Calculated properties

Ag-Au-Zn compound Ag₂Au₃Zn₃ (Immm, #71); DFT (r2SCAN); mean Bader basin volume (Ag): 16.3 Å³; mean Bader basin volume (Au): 20.0 Å³; mean Bader basin volume (Zn): 11.9 Å³
Nb-V-Mo compound NbV₅Mo₂ (I4/mmm, #139); DFT (r2SCAN); mean Bader basin volume (Nb): 16.7 Å³; mean Bader basin volume (V): 12.2 Å³; mean Bader basin volume (Mo): 19.1 Å³
ZrTeO₅ (C2/c, #15); DFT (r2SCAN); mean Bader basin volume (Zr): 10.1 Å³; mean Bader basin volume (Te): 8.3 Å³; mean Bader basin volume (O): 14.0 Å³
yttrium ruthenium silicide Y₂Ru₂Si (C2/c, #15); DFT (r2SCAN); mean Bader basin volume (Y): 15.8 Å³; mean Bader basin volume (Ru): 24.5 Å³; mean Bader basin volume (Si): 17.6 Å³
hafnium rhodium silicide HfRh₄Si₂ (Pnma, #62); DFT (r2SCAN); mean Bader basin volume (Hf): 12.4 Å³; mean Bader basin volume (Rh): 16.7 Å³; mean Bader basin volume (Si): 9.9 Å³
Hf3Ni2PdAl3 (P-62m); DFT (r2SCAN); mean Bader basin volume (Hf): 14.4 Å³; mean Bader basin volume (Ni): 21.3 Å³; mean Bader basin volume (Pd): 27.7 Å³; mean Bader basin volume (Al): 10.4 Å³
Ni12AlB5 (Immm); DFT (r2SCAN); mean Bader basin volume (Ni): 10.5 Å³; mean Bader basin volume (Al): 4.8 Å³; mean Bader basin volume (B): 6.8 Å³
ordered Cs₀.₇₅K₀.₂₅S (Immm, #71); r2SCAN+rVV10; mean Bader basin volume (Cs): 39.6 Å³; mean Bader basin volume (K): 22.2 Å³; mean Bader basin volume (S): 34.8 Å³
vanadium iridium nitride V₂IrN (R3̄m, #166); DFT (r2SCAN); mean Bader basin volume (V): 8.4 Å³; mean Bader basin volume (Ir): 19.0 Å³; mean Bader basin volume (N): 9.1 Å³
BaMo₃(BO₃)₄ (C2, #5); r2SCAN+U; mean Bader basin volume (Ba): 21.9 Å³; mean Bader basin volume (Mo): 12.1 Å³; mean Bader basin volume (B): 1.6 Å³; mean Bader basin volume (O): 13.8 Å³
Mg3Zn2Al (Fd-3m); DFT (r2SCAN); mean Bader basin volume (Mg): 9.7 Å³; mean Bader basin volume (Zn): 31.5 Å³; mean Bader basin volume (Al): 17.1 Å³
Zr-Ti-Mn compound ZrTi₂Mn₉ (C2/m, #12); DFT (r2SCAN); mean Bader basin volume (Zr): 15.6 Å³; mean Bader basin volume (Ti): 11.8 Å³; mean Bader basin volume (Mn): 15.3 Å³
Pt4Ge3Si (Pm); DFT (r2SCAN); mean Bader basin volume (Pt): 19.3 Å³; mean Bader basin volume (Ge): 13.6 Å³; mean Bader basin volume (Si): 10.8 Å³
copper zinc fluoride CuZnF₅ (P2₁/c, #14); DFT (r2SCAN); mean Bader basin volume (Cu): 6.9 Å³; mean Bader basin volume (Zn): 9.0 Å³; mean Bader basin volume (F): 12.9 Å³
Ir5Zn2SiB2 (P4/mbm); DFT (r2SCAN); mean Bader basin volume (Ir): 16.7 Å³; mean Bader basin volume (Zn): 10.0 Å³; mean Bader basin volume (Si): 8.4 Å³; mean Bader basin volume (B): 6.0 Å³
Cd2TeS (P-4m2); r2SCAN+rVV10; mean Bader basin volume (Cd): 22.4 Å³; mean Bader basin volume (Te): 42.5 Å³; mean Bader basin volume (S): 30.8 Å³